DFT results

According to r2SCAN with HSE06 band edges, an As vacancy (V_As) in Na3AsS3 (P2_13) (remark: further charges may be stable) has a (+1/-1) transition level above the valence band of 1.64 eV, a (+1/-1) transition level below the conduction band of 1.79 eV, a (-2/-3) triple acceptor level above the valence band of 2.54 eV and a (-2/-3) triple acceptor level below the conduction band of 0.89 eV.
At the r2SCAN+rVV10 with HSE06 band edges level, Nb on the Mo site (Nb_Mo) in MoTe2 (P-6m2) (2h site at (1/3, 2/3, 0.32)) shows a (0/-1) acceptor level above the valence band of 0.32 eV and a (0/-1) acceptor level below the conduction band of 0.96 eV.
At the HSE06 level, a Ba vacancy (V_Ba) in Ba4Nb2TeO12 (R3m) (Wyckoff site 3a, x = 0, y = 0, z = 0.15) shows a (+2/+1) double donor level above the valence band of 1.01 eV and a (+2/+1) double donor level below the conduction band of 3.42 eV.
At the HSE06 level, Gd on the Zn site (Gd_Zn) in defect chalcopyrite ZnGa2S4 (remark: 4f levels left out) shows a (+1/-1) transition level above the valence band of 3.19 eV and a (+1/-1) transition level below the conduction band of 0.35 eV.
According to HSE06, N on the O site (N_O) in ZrO2 (P4_2/nmc) (remark: further charges may be stable) has a (+3/+1) transition level above the valence band of 2.07 eV, a (+3/+1) transition level below the conduction band of 3.65 eV, a (+1/-1) transition level above the valence band of 2.43 eV and a (+1/-1) transition level below the conduction band of 3.28 eV.
According to r2SCAN with HSE06 band edges, a N-on-S antisite (N_S) in Zn4P6N12S (I-43m) has a (0/-1) acceptor level above the valence band of 1.34 eV and a (0/-1) acceptor level below the conduction band of 4.48 eV.
At the r2SCAN with HSE06 band edges level, Ca on the Na site (Ca_Na) in NaPO3 (P-1) (2i position, fractional coordinates 0.42, 0.74, 0.7) (remark: further charges may be stable) shows a (+1/-1) transition level above the valence band of 4.85 eV and a (+1/-1) transition level below the conduction band of 2.35 eV.
According to HSE06, O on the Te site (O_Te) in BaTe3 (P-42_1m) (on the 4e position, fractional coordinates 0.2, 0.7, 0.5) (remark: further charges may be stable) has a (+2/0) transition level above the valence band of 0.18 eV, a (+2/0) transition level below the conduction band of 1.31 eV, a (0/-2) transition level above the valence band of 1.19 eV and a (0/-2) transition level below the conduction band of 0.31 eV.